DFT results

crystal & symmetry & case & theory & remark & result & expt. \\
\hline
AuCN & P6mm & - & r2SCAN+rVV10 & - & energy above hull (E$_{hull}$) 396 meV per atom; cohesion energy 5.06 eV atom⁻¹; D$_{calc}$ 7.62 g cm⁻³; formation energy E$_f$ calculated with spin–orbit coupling (SOC) 0.384 eV atom⁻¹ & density = 7.2 g/cm³ (hexagonal, 298 K) \\
InCmBr$_6$ & C2 & - & r2SCAN+rVV10 & - & energy above hull (E$_{hull}$) 41 meV per atom; cohesion energy 3.45 eV atom⁻¹; D$_{calc}$ 5.24 g cm⁻³; M$_{tot}$ 7 μB per formula unit; formation energy E$_f$ calculated with spin–orbit coupling (SOC) -1.478 eV atom⁻¹ & - \\
CoF$_6$SnZn & P312 & - & HSE & - & calculated smallest direct band-gap energy E$_g$,dir 4.70 eV; calculated E$_g$^SOC 4.52 eV & - \\
carbon dioxide & P4$_2$/mnm & - & r2SCAN+rVV10 shifted to the HSE06 gap & - & absorption threshold for vertical transitions at α = 1 μm⁻¹ 9.29 eV; calculated excess of the optical onset over the energy gap 0.86 eV; absorption threshold for vertical transitions at α = 10 μm⁻¹ 9.91 eV; α$_{direct}$ at λ = 589 nm 0.00 per μm; ideal solar conversion efficiency of a 0.5 micron thick PV cell without phonon-assisted absorption 0.0 % & - \\
GeTa$_2$ & I4/mcm & - & r²SCAN & - & closest Ge–Ge contact distance 2.62 angstrom; minimum Ta–Ge interatomic distance 2.67 angstrom & - \\
C$_2$H$_8$AuClN$_4$S$_2$ & C2/c & - & r2SCAN+rVV10 & - & V$_{zz}$ at the S nucleus 19.8 ×10²¹ V/m²; S-site field-gradient asymmetry parameter 0.52; modulus of the sulfur nuclear quadrupole coupling e²Qq/h 33.2 MHz; highest S NQR frequency 17.3 MHz & - \\
Ge$_4$Ru$_2$Y$_3$(0 1 0) surface & C2/m & slab thickness = 8.6 Å & r²SCAN & - & electronic DOS in a window of about ±0.2 eV centered on the Fermi energy 0.600 states/eV per atom & - \\
MoP$_4$TaZr$_2$ & Pmm2 & - & r2SCAN+D3(BJ)-ATM & - & formation energy from the elements -1.09 eV atom⁻¹ & - \\
N$_7$Si$_4$SrTm & P6$_3$mc & - & r²SCAN & - & conduction-band density-of-states effective mass 0.51 m₀; N$_c$ at room temperature 9.1e+18 cm^-3; gap to the next-higher conduction band 0.07 eV; hole mass 1.9 m₀; density of states effective mass of holes 5.2 m₀; effective DOS N$_v$ (T = 300 K) 3e+20 cm^-3 & - \\
Zr2PdBe2 & P4/mbm & - & r²SCAN & - & Im ε$_{inter}$ at ħω = 0.5 eV 42; Im ε$_{inter}$ at ħω = 0.75 eV 52; Im ε$_{inter}$ at ħω = 1 eV 39; Im ε$_{inter}$ at ħω = 1.25 eV 23; Im ε$_{inter}$ at ħω = 1.5 eV 24; Im ε$_{inter}$ at ħω = 2 eV 24 & - \\
AlAsBi$_4$In$_4$ & R3m & - & r2SCANh+SOC & doubtful: the gap is so narrow that the bands may be crossed or inverted & calculated band gap E$_g$ 0.13 eV & - \\
stibioclaudetite (AsO$_3$Sb) & P2$_1$/c & - & the RPA on parting layers (on PBEsol's orbitals, with r2SCAN+rVV10's spacing and relaxation) & - & ACFDT-RPA exfoliation energy E$_{exf}$ 17.2 meV/Å² & - \\
Au$_5$La$_4$Pd$_3$ & Pm & - & r²SCAN & - & avg. Bader charge (La) 1.59 e; avg. Bader charge (Pd) -0.78 e; avg. Bader charge (Au) -0.80 e & - \\
C$_{12}$H$_{10}$CoN$_8$ & P$\bar{1}$ & - & HSE & - & calculated smallest direct band-gap energy E$_g$,dir 2.79 eV & - \\
AlCoGeRu & F$\bar{4}$3m & - & r²SCAN & - & plasma frequency 4.06 eV; square root of the mean-square Fermi velocity 5.29 ×10⁵ m/s; ρ$_0$ × λ 18.4 ×10⁻¹⁶ Ω m² & - \\
LaRhSi & P2$_1$3 & - & r²SCAN & - & bulk modulus B$_0$ 106 GPa & - \\
LaSn$_3$ (110) [Pm$\bar{3}$m]/AlAs (110) [F$\bar{4}$3m] junction & - & - & r2SCAN+rVV10 & - & shortest film–substrate distance 2.72 angstrom; interface dipole -0.58 eV & - \\
barium sulfate & Cmcm & - & HSE & - & calculated band gap E$_g$ 7.47 eV & - \\
Co$_6$Ti$_5$Zr & Cmmm & - & r2SCAN + SOC & - & Zr orbital moment for magnetization along the b axis -0.003 μB & - \\
SnS2 & R-3m & Si substituting for Sn (site 1 of 2), 1 in 12 & PET-OMAD-S (machine-learned potential) & doubtful: it includes the strain energy of another functional's geometry & substitutional energy -0.13 eV & - \\
O$_7$Pd$_2$Tl$_2$ & Fd$\bar{3}$m & - & r²SCAN & - & formation energy from the elements -0.72 eV atom⁻¹ & - \\
F$_4$LiTl$_3$ & Pmn2$_1$ & - & HSE & - & calculated band gap E$_g$ 3.62 eV & - \\
MgCd4Te5 & R3m & - & r2SCAN + SOC & - & intrinsic thermopower at 600 K with a scattering rate proportional to the density of states -991 μV/K; intrinsic thermopower at 900 K with a scattering rate proportional to the density of states -664 μV/K & - \\
Ba2YbSbO6 & Fm-3m & - & r²SCAN & - & magnetization M 0.10 μB per atom & - \\
F$_6$IrK$_2$Na & I4/m & - & r²SCAN & - & cohesive energy E$_c$ including the spin-orbit interaction 3.99 eV atom⁻¹ & - \\
Al$_3$Se$_2$Te$_2$ & C2/m & in the unit cell of Sc$_3$Te$_2$Se$_2$ & r²SCAN & - & electronic DOS in a window of about ±0.2 eV centered on the Fermi energy 0.234 states/eV per atom; Voigt–Reuss–Hill shear modulus 19.31 GPa; Young's modulus (Voigt–Reuss–Hill average) 47.74 GPa; isotropic Poisson ratio (VRH) 0.236; polycrystalline longitudinal sound velocity 3.484 km s⁻¹; transverse acoustic velocity v$_T$ in polycrystalline form 2.048 km s⁻¹ & - \\
AlCa$_6$Zn & C2/m & neutral point defect $\mathrm{V_{Al}}$, 32-atom supercell & HSE & - & electronic DOS in a window of about ±0.4 eV centered on the Fermi energy 0.713 states/eV per atom & - \\
ordered Hf$_{0.5}$Ti$_{0.5}$Se$_2$(1 1 0) surface & Imma & slab thickness = 5.2 Å & r²SCAN & - & mean nearest-neighbor separation 2.457 angstrom; separation of the film's two opposite outermost atomic planes 3.100 angstrom; minimum atomic pair distance r$_{min}$ 2.407 angstrom & - \\
Na2ZnPbSeS3 & Cm & - & PET-OMAD-S (machine-learned potential) & - & minimum optical phonon frequency ω$_{min}$ at the Γ point (imaginary modes negative) 51.52 1/cm & - \\
As$_3$Ba$_2$PdPt$_4$ & P$\bar{4}$m2 & - & r²SCAN & - & calculated E$_g$^SOC 0.00 eV & - \\
BaGePRh$_2$(1 0 1) surface & I4mm & top layer Ge, then Rh & r²SCAN & - & vacuum work function 4.15 eV & - \\
Cd$_2$HLiO$_7$Se$_2$ & P2$_1$/c & - & r²SCAN & - & electron occupation of the 2p subshell per oxygen atom 5.0; mean energy of the filled oxygen 2p states measured from the valence band edge -2.49 eV & - \\